Simulation summary

| Compound | Symmetry | Method | Cell volume (12 atoms) [Å³] |
|---|---|---|---|
| PbGe$_{2}$ | C2/m | PBEsol | 337.4 |